Calculated properties

r2SCAN+rVV10 run on RhSbSe4 (space group C2/m) finished: m*_DOS,h = 0.97 m0, effective valence band density of states (300 K) = 2.4e+19 cm⁻³, splitting of the top two valence bands = 0.50 eV
r2SCAN+rVV10 run on C2H6ClCuSe (space group P21/c) finished: m*_DOS,h = 14 m0, effective valence band density of states (300 K) = 1.3e+21 cm⁻³, splitting of the top two valence bands = 0.00 eV
r2SCAN+rVV10 run on NaZn2(SO3)2(OH)·H2O (space group P-1) finished: m*_DOS,h = 6.1 m0, effective valence band density of states (300 K) = 3.8e+20 cm⁻³, splitting of the top two valence bands = 0.16 eV
r2SCAN+U+rVV10 run on V6O5F19 (space group P1) finished: m*_DOS,h = 8.7 m0, effective valence band density of states (300 K) = 6.4e+20 cm⁻³, E(VB) − E(VB−1) in the spin channel of the valence-band maximum = 1.42 eV
r2SCAN+rVV10 run on MgPtCl6 (magnesium platinum chloride) (space group C2/m) finished: m*_DOS,h = 4.5 m0, effective valence band density of states (300 K) = 2.4e+20 cm⁻³, splitting of the top two valence bands = 0.52 eV
r2SCAN+rVV10 run on C8H6Cd2I4N4 (space group P21/c) finished: m*_DOS,h = 8.5 m0, effective valence band density of states (300 K) = 6.2e+20 cm⁻³, splitting of the top two valence bands = 0.00 eV